Calculated properties

C₂₂H₁₄N₂ (P1̄) by r²SCAN+rVV10 => mean atoms-in-molecules (AIM) basin volume for C 12.2 Å³, mean atoms-in-molecules (AIM) basin volume for H 6.2 Å³, mean atoms-in-molecules (AIM) basin volume for N 16.8 Å³
Ag₂SbTeSe₂ (Cmc2₁) by r²SCAN+rVV10 => mean atoms-in-molecules (AIM) basin volume for Ag 24.0 Å³, mean atoms-in-molecules (AIM) basin volume for Sb 29.1 Å³, mean atoms-in-molecules (AIM) basin volume for Te 39.9 Å³, mean atoms-in-molecules (AIM) basin volume for Se 30.8 Å³
double perovskite Y₂CoMnO₆ by r²SCAN+U => mean atoms-in-molecules (AIM) basin volume for Y 11.9 Å³, mean atoms-in-molecules (AIM) basin volume for Co 8.5 Å³, mean atoms-in-molecules (AIM) basin volume for Mn 6.6 Å³, mean atoms-in-molecules (AIM) basin volume for O 11.8 Å³
Sr₂Ca (I4/mmm) by r²SCAN => mean atoms-in-molecules (AIM) basin volume for Sr 43.6 Å³, mean atoms-in-molecules (AIM) basin volume for Ca 68.8 Å³
Cs6Ho21S34Cl (C2/m) by r²SCAN+rVV10 => mean atoms-in-molecules (AIM) basin volume for Cs 39.2 Å³, mean atoms-in-molecules (AIM) basin volume for Ho 15.1 Å³, mean atoms-in-molecules (AIM) basin volume for S 31.6 Å³, mean atoms-in-molecules (AIM) basin volume for Cl 37.0 Å³
Au₃SnBi₂ (Cmcm) by r²SCAN+rVV10 => mean atoms-in-molecules (AIM) basin volume for Au 23.5 Å³, mean atoms-in-molecules (AIM) basin volume for Sn 21.9 Å³, mean atoms-in-molecules (AIM) basin volume for Bi 26.9 Å³
TiPt₅As (P4/mmm) by r²SCAN => mean atoms-in-molecules (AIM) basin volume for Ti 8.8 Å³, mean atoms-in-molecules (AIM) basin volume for Pt 17.8 Å³, mean atoms-in-molecules (AIM) basin volume for As 13.7 Å³
SrLa₂Ag₃ (P4/mmm) by r²SCAN => mean atoms-in-molecules (AIM) basin volume for Sr 21.8 Å³, mean atoms-in-molecules (AIM) basin volume for La 24.9 Å³, mean atoms-in-molecules (AIM) basin volume for Ag 33.0 Å³